Simulation summary

Calculations on In₅P₃As₂ [I-4m2, tetragonal] with PET-OMat-S (machine-learned potential) yield a unit-cell volume of 553.9 Å³ and a number of atoms in the cell of 20.
Calculations on NiCuRu [P3m1] with LDA yield a volume of the unit cell of 34.81 Å³, a number of formula units Z of 1 and a volume per atom of 11.60 Å³.
Calculations on CsCl-type strontium sulphide with AM05 yield a unit cell volume of 47.39 Å³ and a number of formula units Z of 1.
Calculations on LaPd₃B [Pm-3m, cubic] with r2SCAN yield a unit-cell volume (Z = 1) of 84.70 Å³.
With PBEsol, we obtain for Pt₅NiPd₄ [P4/mmm, tetragonal] a cell volume (10 atoms) of 143.3 Å³ and a volume per atom of 14.33 Å³.
Calculations on PbTi₃O₇ [P2₁/m, monoclinic] with HSE06 yield a unit cell volume of 266.4 Å³ and a number of atoms in the cell of 22.
Calculations on NiCr2ReO6 [R-3] with r2SCAN+U yield a conventional cell volume (hexagonal axes) of 328.8 Å³, a number of formula units Z of 3 and a volume per atom of 10.96 Å³.
Calculations on CsSc₉Te₁₂ [Cm, monoclinic] with r2SCAN+rVV10 yield a unit cell volume (Z = 2) of 1442 Å³.
With r2SCAN, we obtain for D019 Mn₃Ga a volume of the conventional unit cell (8 atoms) of 116.2 Å³.
Calculations on Co₂Te₂ClBr [Pmm2, orthorhombic] with r2SCAN+rVV10 yield a unit-cell volume (6 atoms) of 133.1 Å³.
With PBE+D3(BJ), we obtain for RuSe₂ (ruthenium diselenide) [P-3m1, trigonal] a cell volume (Z = 1) of 56.41 Å³.
With PBEsol, we obtain for CrSn8Ge7F48 [Fmmm] a conventional cell volume of 4644 Å³, a number of atoms in the cell of 256 and a volume per atom of 18.14 Å³.
With r2SCAN+U, we obtain for NiAu2F8 [P21/c] a conventional cell volume of 303.4 Å³, a number of atoms in the cell of 22 and a volume per atom of 13.79 Å³.
With r2SCAN, we obtain for LaPdIn₅ [P4/mmm, tetragonal] a volume of the conventional unit cell (7 atoms) of 173.0 Å³.
Calculations on NbS2Cl2 [C2/m] with r2SCAN+D4 yield a cell volume (20 atoms) of 440.4 Å³ and a volume per atom of 22.02 Å³.
Calculations on SnGe₁₁ [P3m1, trigonal] with r2SCAN yield a volume of the unit cell (Z = 1) of 285.8 Å³.